According to r2SCAN with HSE06 band edges, Zn vacancy in NaZnPO4 in P21/c has a zero-phonon energy for electron capture at a centre of charge -1 of 3.23 eV, a Franck-Condon shift d_FC for capture of an electron by a center of charge -1 of 1.34 eV, a mean phonon energy ħω for electron capture at q = -1 of 77 meV, a lower bound on the electron–phonon coupling strength (Huang–Rhys S) for electron capture at defect charge -1 of 17.3, a classical electron capture barrier for charge state -1 of 0.67 eV and an emission maximum assuming radiative electron capture by a center of charge -1 of 1.89 eV. According to r2SCAN with spin–orbit coupling, n-type conduction in SbAsS3 in Pnma has a Seebeck coefficient S at T = 900 K and doping concentration 1e+18 cm⁻³ of -694 uV/K, a Seebeck coefficient S at T = 900 K and doping concentration 1e+19 cm⁻³ of -496 uV/K, a Seebeck coefficient S at T = 900 K and doping concentration 1e+20 cm⁻³ of -303 uV/K and a Seebeck coefficient S at T = 900 K and doping concentration 1e+21 cm⁻³ of -131 uV/K.